La12Co6Cu (space group Im-3) / r2SCAN / electrons outside the atoms per formula unit: 0.58
YMg$_{9}$Zn$_{3}$ (space group C2/m, No. 12) / r2SCAN / electrons outside the atoms per formula unit: 0.55
Y$_{10}$Sn$_{3}$As$_{3}$ (space group P$\bar{6}$2m, No. 189) / r2SCAN / electrons outside the atoms per formula unit: 0.53
La7Ge3 (space group P63mc) / r2SCAN / electrons outside the atoms per formula unit: 0.08
Ba6PdP2 (space group C2/m) / r2SCAN+rVV10 / electrons outside the atoms per formula unit: 0.47
La3Y2In3 (space group Immm) / r2SCAN / electrons outside the atoms per formula unit: 0.26
La$_{12}$Ni$_{6}$P (space group Im$\bar{3}$, No. 204) / r2SCAN / electrons outside the atoms per formula unit: 0.36
Sm$_{4}$MgRh (space group F$\bar{4}$3m, No. 216) / r2SCAN / electrons outside the atoms per formula unit: 0.10
Nd$_{5}$Mg$_{41}$ (space group I4/m, No. 87) / r2SCAN / electrons outside the atoms per formula unit: 2.91
Ca$_{3}$Ni$_{2}$ (space group R$\bar{3}$, No. 148) / r2SCAN / electrons outside the atoms per formula unit: 0.05
Ba6Cu2In (space group Immm) / r2SCAN / electrons outside the atoms per formula unit: 0.30
La$_{12}$SnSi$_{6}$ (space group Im$\bar{3}$, No. 204) / r2SCAN / electrons outside the atoms per formula unit: 0.66
Y$_{5}$Si$_{2}$Bi (space group I4/mcm, No. 140) / r2SCAN / electrons outside the atoms per formula unit: 0.27
BaCa$_{2}$MgCu (space group P4/mmm, No. 123) / r2SCAN / electrons outside the atoms per formula unit: 0.25
Sr$_{6}$Mg$_{23}$ (space group Fm$\bar{3}$m, No. 225) / r2SCAN / electrons outside the atoms per formula unit: 1.27
SrFeC (space group P4/nmm, No. 129) / r2SCAN+rVV10 / electrons outside the atoms per formula unit: 0.19
Sr6TaO8 (space group Fm-3m) / r2SCAN / electrons outside the atoms per formula unit: 0.15
Y$_{5}$Si$_{3}$ (space group P6$_{3}$/mcm, No. 193) / r2SCAN / electrons outside the atoms per formula unit: 0.40
Zr$_{8}$Al (space group I4/mmm, No. 139) / r2SCAN / electrons outside the atoms per formula unit: 0.05